Computed values

r2SCAN+rVV10 gives Ba3ZnO [Pm-3m] a magnetic moment of 0.00 μB/atom.

r2SCAN+rVV10 gives RbZnSbTe3 [Cmcm] a solar absorptance at zero transmittance of 59 %, a visible light transmittance of a 10 nm film of 31 %, a bandwidth of hyperbolic dispersion of 0.00 eV and an average interband dielectric loss factor ε″ over the 800–2500 nm band of 7.9.

r²SCAN gives PbCdUO6 [Cmmm] a ΔE_f of -2.06 eV per atom.

PBEsol predicts that MnPtCoAl [F-43m] has a min. optical phonon freq. at Γ (imag. as negative) of 184.1 cm-1.

r²SCAN predicts that BaNiZn2Ga [P4/mmm] has a lightness (L*) of 80, a color coordinate a* of -2, a CIELAB yellow-blue coordinate b* of -2 and a C* of 3.

r2SCAN+rVV10 gives amorphous Ge–Sb–Se (44 at.% Ge, 25 at.% Sb and 31 at.% Se) (remark: a learned potential made the glass) a density of 5.165 g/cm3, a Young's modulus (Y) of 36.837 GPa, a CN_avg of 3.203, an average nearest-neighbor bond length of 2.574 Å and an energy of formation of -0.003 eV per atom.

HSE06+SOC gives the AlSb/Al0.1875Ga0.8125Sb interface on InP0.6875Sb0.3125(001) a conduction band discontinuity ΔE_c (positive if higher in Al0.1875Ga0.8125Sb) of -0.242 eV, a valence band discontinuity ΔE_v (positive if higher in AlSb) of -0.367 eV, a calculated E_g(AlSb) of 1.419 eV and a calculated E_g(Al0.1875Ga0.8125Sb) of 0.810 eV.

r²SCAN predicts that Pd3BiTe [P2/m] has an absorption cross section per unit volume of a small sphere in water from 400 to 700 nm of 23 μm²/μm³ and an absorption cross section per unit volume of a small sphere in water from 700 to 1350 nm of 6.4 μm²/μm³.

r²SCAN gives In2AlNSb2 [P3m1] (at 2 GPa) (remark: doubtful) a ρ_ab (phonon-limited, 300 K) of 79.28 uOhm cm, an e-ph resistivity at 300 K (I ∥ c) of 132.2 uOhm cm, an electron-phonon coupling constant λ of 0.349 and an electron MFP at 300 K of 6.966 nm.

r2SCAN+rVV10 predicts that Tl3IBr2 [Immm] has a nearest-neighbour Tl–Br distance of 3.28 Å and a nearest-neighbour Tl–I distance of 3.37 Å.

r²SCAN predicts that the (010) surface of MoPd5 [Cmmm] (11.6 Å film) has an average nearest-neighbor distance of 2.689 Å, a distance between the top and bottom atomic planes of the slab of 9.522 Å and a shortest interatomic distance d_min of 2.678 Å.

r²SCAN predicts that RhAuZn4 [Immm] has a Zn–Zn nearest-neighbor distance of 2.44 Å and a nearest-neighbour Rh–Au distance of 2.74 Å.

r²SCAN gives Nd2ReC2 [Pnma] a Nd 5d PDOS at E_F (states/eV/Nd atom) of 0.47, a Re 5d PDOS at E_F (states/eV/Re atom) of 0.48 and a C 2p PDOS at E_F (states/eV/C atom) of 0.13.

r2SCAN+rVV10 with HSE06 band edges gives the AlF3(11−20)–TiAl(101) interface a Φ_Bn of 2.75 eV.

r²SCAN predicts that Sc4RuAg3 [P4/mmm] (remark: metallic, and in good metals electrons carry most of the heat) has an electronic thermal conductivity from the Wiedemann–Franz law at 300 K of 39 W/(m·K), a bulk/shear modulus ratio of 2.61, a speed of sound (longitudinal) of 4.78 km/s, a transverse wave speed c_T of 2.41 km/s, an average sound velocity of 2.70 km/s, a Debye temperature of 301 K and a glass limit of κ_lat of 0.75 W/(m·K).

HSE06 with spin-orbit coupling gives Hg3Se2S [C2] a calculated VBM–CBM gap of 1.55 eV.